Simulation summary

compound; symmetry; case; functional; remark; result
NaLi2VS2Se2; Cmm2; -; PET-MAD-S 1.6 (machine-learned potential); -; mean atomic volume 31 A^3/atom
ordered In0.125Al0.875N; Cm; neutral missing In atom, In-rich conditions; DFT (r2SCAN); -; "unrelaxed defect formation energy 6.00 eV; ΔM_tot 3 Bohr magnetons"
Na3SmMn3O3(AsO4)3; P63/m; -; hybrid DFT (HSE06); 4f levels left out; calculated E_g (direct) 3.16 eV
ordered Hf0.5Zr0.5Fe2; F-43m; +2% strain applied along the [001] axis; DFT (LDA); -; "DOS within ~0.2 eV of E_F 1.373 states/eV per atom; electron spin polarization in an energy window around E_F -18.20 %; largest local magnetic moment (spin contribution) 1.272 Bohr magnetons; magnetocrystalline anisotropy energy E_MCA (positive favors an easy axis) 0.034 meV/atom; K_MCA (> 0 for an easy axis) 0.414 MJ/m³; atomic orbital magnetic moment (most magnetic element) 0.063 Bohr magnetons"
Ca3MgPd8; R3m; -; DFT (r2SCAN); -; calculated band-gap energy 0.0 eV
Ni2Ag2In5Bi; P3m1; Ga on the In site (6-fold site), 1-in-15 replacement; hybrid DFT (HSE06); -; ΔE_sub -0.1 eV
T′-Pr2CuO4; -; at T = 600 K; DFT (r2SCAN); -; "wavenumber below which vibrational modes carry 50% of the heat current 89 cm^-1; wavenumber below which vibrational modes carry 90% of the heat current 412 cm^-1"
scheelite-type HfSiO4; I41/a; at T = 600 K; DFT (r2SCAN); -; "lattice thermal conductivity 7.5 W/mK; monoisotopic lattice thermal conductivity 7.5 W/mK; lattice thermal conductivity at a crystallite size of 100 nm 5.3 W/mK; thermal diffusivity α (lattice only) 2.0 mm²/s; isochoric volumetric heat capacity 3.75 MJ/(m³ K); anharmonic linewidth/frequency (heat-capacity-weighted, %) 2.0"
ZrMn2Si2; I4/mmm; -; r2SCAN + SOC; -; spin-only saturation magnetization μ₀M_s 0.71 T
AgInSiS4; I-4; -; hybrid DFT (HSE06); -; calculated band-gap energy 2.9 eV
KNaAsSe3; Cmcm; -; r2SCAN+rVV10; -; "fraction of daylight transmitted by a 10-nm-thick film 81 %; hyperbolic bandwidth 1.36 eV; average imaginary part of the interband relative permittivity (800–2500 nm) 0.41"
ZnMn3O7; R-3; at T = 600 K; r2SCAN+U; -; "cubic anharmonic force as a percentage of the harmonic force at classical thermal displacements 19; percent 4-phonon contribution to τ⁻¹ of heat-carrying phonons 8; wave-like tunneling share of κ_L in percent 6"